Calculated properties

At the DFT-PBEsol level, rhombohedral MgSe (magnesium selenide) [R3m, no. 160] (+1.6% [1-100] uniaxial strain) shows a lowest optical phonon frequency at Γ (imaginary shown as negative) of 47.39 1/cm, a mean phonon thermal conductivity κ_ph at a temperature of 300 K of 13.48 W/(m K), a basal-plane (⊥ c) lattice thermal conductivity at T = 300 K of 13.94 W/(m K), a κ_ph ∥ c at 300 K of 12.55 W/(m K) and a direction-averaged lattice contribution to the thermal conductivity at 300 K with every element isotopically pure of 14.36 W/(m K).

At the rVV10 level, trigonal BTe [P-3m1, no. 164] shows a lowest optical phonon frequency at Γ (imaginary shown as negative) of 90.81 1/cm.

According to r²SCAN+D3(BJ), trigonal InSnO3 [P-31m, no. 162] has a lowest optical phonon frequency at Γ (imaginary shown as negative) of 100.9 1/cm.

According to DFT-r2SCAN, rhombohedral TlPF6 (thallium hexafluorophosphate) [R-3, no. 148] (lattice parameters set to TlAsF6 values) has a lowest optical phonon frequency at Γ (imaginary shown as negative) of 38.76 1/cm, a direction-averaged optical dielectric constant of 2.185, an orientationally averaged refractive index in the long-wavelength limit of 1.478 and a birefringence (n_e − n_o) of 0.028.

At the PET-OMat-S (machine-learned potential) level, tetragonal ordered K0.5Na1.5S [P-4m2, no. 115] shows a lowest optical phonon frequency at Γ (imaginary shown as negative) of 77.37 1/cm.

According to PET-OMat-S (machine-learned potential), CaC2-type yttrium dicarbide ((001)-plane biaxial strain: +2%, cell clamped out of plane) has a lowest optical phonon frequency at Γ (imaginary shown as negative) of 285.1 1/cm.

At the HISS level, full-Heusler MnCo2Ge (at 7.5 gigapascals) (remark: doubtful: the run may have ended in a false, metastable or unconverged electronic or spin state) shows a lowest optical phonon frequency at Γ (imaginary shown as negative) of 222.3 1/cm.

According to DFT-r2SCAN, monoclinic Al6SbAs5 [Cm, no. 8] has a lowest optical phonon frequency at Γ (imaginary shown as negative) of 58.09 1/cm.

At the DFT-PBEsol level, CaCu4P2 [R-3m] shows a lowest optical phonon frequency at Γ (imaginary shown as negative) of 95.14 1/cm.

According to DFT-r2SCAN, monoclinic SiC (silicon carbide) [C2/m, no. 12] (-3.6% [100] uniaxial strain) has a lowest optical phonon frequency at Γ (imaginary shown as negative) of 223.5 1/cm.

At the GFN1-xTB (tight binding) level, rhombohedral InGa3AlN5 [R3m, no. 160] shows a lowest optical phonon frequency at Γ (imaginary shown as negative) of 53.92 1/cm.

According to DFT-PBEsol, rhombohedral ordered Sc0.75Al0.25N [R-3m, no. 166] has a lowest optical phonon frequency at Γ (imaginary shown as negative) of 151.5 1/cm, a mean phonon thermal conductivity κ_ph at a temperature of 300 K of 21.24 W/(m K), a basal-plane (⊥ c) lattice thermal conductivity at T = 300 K of 22.09 W/(m K), a κ_ph ∥ c at 300 K of 19.54 W/(m K) and a direction-averaged lattice contribution to the thermal conductivity at 300 K with every element isotopically pure of 21.24 W/(m K).